crystal; space group; system; functional; result
orthorhombic NaCdAs; #62; -; r²SCAN; "G 22.6 GPa; modulus of elasticity 58.0 GPa; Poisson's ratio ν 0.28; volumetric mass density 5.14 g/cm³; bulk modulus under hydrostatic loading 43.9 GPa; elastic anisotropy index Aᵁ 0.42"
monoclinic Sc4AsPSe2; #10; -; r²SCAN; "real dielectric function ε_1(633 nm) 5.6; ε″(633 nm) 5.3"
V6O7F5; P1; -; r2SCAN+U; compression modulus 171 GPa
ZrNb5; Cmmm; -; r²SCAN; "real dielectric function ε_1(633 nm) -6.0; ε″(633 nm) 15"
orthorhombic Y3GaS6; #36; hole-type charge carriers; r2SCAN with spin–orbit coupling; "S at carrier concentration 1e+18 cm⁻³ and T = 900 K 760 μV/K; S at carrier concentration 1e+19 cm⁻³ and T = 900 K 562 μV/K; S at carrier concentration 1e+20 cm⁻³ and T = 900 K 366 μV/K; S at carrier concentration 1e+21 cm⁻³ and T = 900 K 186 μV/K"
tetragonal NaBaTaVO6; #129; -; r²SCAN; enthalpy of formation -2.90 eV/atom
orthorhombic Cs2UAs2O9; #59; -; r²SCAN; "principal EFG component V_zz at the U site 95.0 ×10²¹ V/m²; EFG asymmetry parameter η at the U site 0.08"
tetragonal La2MgIr3As4; #115; -; r²SCAN; "second-order elastic constant C11 194 GPa; second-order elastic constant C12 87.4 GPa; second-order elastic constant C13 104 GPa; second-order elastic constant C33 187 GPa; second-order elastic constant C66 43.8 GPa"